When InTiF5 [Immm] is calculated with r²SCAN+U+SOC, the thermoelectric power of the undoped crystal parallel to the a axis at 900 K is 447 uV/K, the undoped thermopower at 900 K with ∇T along b is 889 uV/K and the intrinsic S_cc(900 K) is 1023 uV/K.

When ordered Hf0.5Ti0.5O2 [I41md] is calculated with r2SCAN meta-GGA, the Hf-site V_zz is 21.5 ×10²¹ V/m², the asymmetry parameter η of the Hf EFG tensor is 0.34, the unsigned quadrupole coupling constant (QCC) of Hf is 1752 MHz, the maximum hafnium nuclear quadrupole resonance (NQR) frequency is 371 MHz, the Ti-site V_zz is 3.43 ×10²¹ V/m² and the asymmetry parameter η of the Ti EFG tensor is 0.68.

When Ga2Pd5Y [I4/mmm] is calculated with r2SCAN meta-GGA, the average QTAIM charge of Y is 1.76 e, the average QTAIM charge of Pd is -0.60 e and the average QTAIM charge of Ga is 0.63 e.

We ran r²SCAN+rVV10 on lead iodide monolayer supported on tin (100) and found that its unrelaxed work of separation W_sep is 0.247 J/m², its interfacial spacing is 3.662 angstrom, its WF of the contact is 4.173 eV and its sheet-induced vacuum level shift is -0.093 eV.

When Mn3Ni2Be20Al5 [C2] is calculated with r2SCAN meta-GGA, the incompressibility is 131 GPa.

When the 119Sn Mössbauer spectrum of Ca2Ge3Pd4Sn [P-4m2] is calculated with r2SCAN meta-GGA, the Sn isomer shift relative to CaSnO3 or SnO2 is 1.83 mm/s, the Mössbauer quadrupole splitting of tin is 1.35 mm/s, the Sn-site V_zz is -16.3 ×10²¹ V/m² and the asymmetry parameter η of the Sn EFG tensor is 0.00.

When Ba2HfO6Zr [Fm-3m] (under 20 GPa) is calculated with GGA-PBEsol (remark: without LO-TO splitting), the maximum zone-center phonon frequency (no LO-TO splitting) is 929 cm-1.

When CoPTi2 [P21/m] is calculated with r2SCAN meta-GGA, the avg. Bader vol. (Ti) is 10.1 Å3, the avg. Bader vol. (Co) is 16.1 Å3 and the avg. Bader vol. (P) is 18.8 Å3.

We ran TPSSh on HgPb2S3 [Cmcm] and found that its calculated band-gap energy is 0.72 eV.

When Sb vacancy in Al4Sb3As [P-43m] (in the growth that favours it most) is calculated with r²SCAN+rVV10 with HSE06 band edges (remark: further charges may be stable), the defect formation energy E^f for a mid-gap Fermi level is 2.96 eV.

We ran r2SCAN meta-GGA on a (001)-oriented surface of RhSiTi [Pnma] (outermost layer Ti, subsurface Si) and found that its surface energy per unit area is 2.56 J/m².

We ran r²SCAN+SOC on GeH3SBr3 [Pc] and found that its valence-band spin splitting is 5 meV, its linear-in-k valence-band spin-splitting parameter is 0.29 eV Å, its conduction-band spin splitting Δ_c is 6 meV and its linear spin-splitting coefficient of the conduction band is 0.18 eV Å.

We ran r2SCAN meta-GGA on Li13Si4 [Pbam] and found that its single-crystal elastic constant C44 is 23.1 GPa, its single-crystal elastic constant C55 is 25.5 GPa and its single-crystal elastic constant C66 is 29.8 GPa.

When CeCoIn5 [P4/mmm] is calculated with r2SCAN meta-GGA, the formation enthalpy is -0.33 eV per atom.

We ran r2SCAN meta-GGA on YGaAl4 [Immm] and found that its plasma frequency ω_p is 6.07 eV, its Fermi-surface rms average of v_F is 8.61 ×10⁵ m/s, its electrical resistivity times electron MFP is 12.2 ×10⁻¹⁶ Ω m², its lowest plasma frequency ω_p is 5.55 eV, its maximum plasma frequency is 6.40 eV and its product of resistivity and electron mean free path along the most favourable axis is 11.1 ×10⁻¹⁶ Ω m².

When wurtzite BeO [P63mc] (ε_biax = +1% in the (10-10) plane) is calculated with rMS-RPBEl, the strain energy per atom is 1.905 meV atom⁻¹ and the avg. in-plane stress (+ = tension) is 4.628 GPa.